DFT results

Task: estimate the r2SCAN+rVV10 result for triclinic B3Cs3Se10 (P-1).
Answer: electron density of states mass 3.5 m_e, effective density of conduction states at 300 K 1.7e+20 per cm³, distance to the next conduction band 0.01 eV, hole mass 2.4 m_e, hole density of states mass 2.7 m_e and effective density of valence states at 300 K 1.1e+20 per cm³

Task: estimate the r2SCAN+rVV10 result for orthorhombic Ca2MnSe3 (Cmcm).
Answer: electron density of states mass 0.65 m_e, effective density of conduction states at 300 K 1.3e+19 per cm³, distance to the next conduction band of its spin 0.29 eV, hole mass 3.5 m_e, hole density of states mass 5.5 m_e and effective density of valence states at 300 K 3.3e+20 per cm³

Q: What does r2SCAN+rVV10 give for monoclinic B4F2O5 (C2/m)?
A: The electron density of states mass is 1.2 m_e, the effective density of conduction states at 300 K is 3.1e+19 per cm³, the distance to the next conduction band is 1.45 eV, the hole mass is 2.2 m_e, the hole density of states mass is 5.6 m_e and the effective density of valence states at 300 K is 3.3e+20 per cm³.

Q: What does r2SCAN give for RbCuMnS2 (I-4m2)?
A: The electron density of states mass is 0.90 m_e, the effective density of conduction states at 300 K is 2.1e+19 per cm³, the distance to the next conduction band of its spin is 0.18 eV, the hole mass is 1.5 m_e, the hole density of states mass is 3.2 m_e and the effective density of valence states at 300 K is 1.5e+20 per cm³.

Task: estimate the r2SCAN result for Ba2La3Ti3NbO15 (P3c1).
Answer: electron density of states mass 7.3 m_e, effective density of conduction states at 300 K 5e+20 per cm³, distance to the next conduction band 0.00 eV, hole mass 3.0 m_e, hole density of states mass 3.4 m_e and effective density of valence states at 300 K 1.6e+20 per cm³

Task: estimate the r2SCAN+U+rVV10 result for monoclinic B2I8Mn (C2/m).
Answer: electron density of states mass 1.9 m_e, effective density of conduction states at 300 K 6.7e+19 per cm³, distance to the next conduction band of its spin 0.14 eV, hole mass 1.2 m_e, hole density of states mass 1.6 m_e and effective density of valence states at 300 K 5e+19 per cm³

Task: estimate the r2SCAN+rVV10 result for monoclinic yttrium sulfide (C2/m).
Answer: electron density of states mass 0.70 m_e, effective density of conduction states at 300 K 1.5e+19 per cm³, distance to the next conduction band 0.71 eV, hole mass 1.0 m_e, hole density of states mass 1.3 m_e and effective density of valence states at 300 K 3.5e+19 per cm³

Task: estimate the r2SCAN+rVV10 result for monoclinic C8H5BrN4 (P2_1/c).
Answer: electron density of states mass 8.5 m_e, effective density of conduction states at 300 K 6.2e+20 per cm³, distance to the next conduction band 0.00 eV, hole mass 2.7 m_e, hole density of states mass 6.1 m_e and effective density of valence states at 300 K 3.8e+20 per cm³